[r²SCAN+U+rVV10] CoAuF6 [#2]: shear modulus = 15.5 GPa, Young's modulus = 40.3 GPa, Poisson ratio = 0.30, density = 5.89 g/cm³, hydrostatic bulk modulus = 30.6 GPa, universal anisotropy index = 8.1
[a learned potential, on a structure that the potential relaxed and DFT didn't] KBaInMoO6 [#216]: volume by a learned potential, on a structure that it relaxed and DFT didn't = 13.34 Å³ per atom, formation energy by a learned potential, on a structure that it relaxed and DFT didn't = -2.349 eV per atom, energy above rivals by a learned potential, on a structure that it relaxed and DFT didn't = 47 meV per atom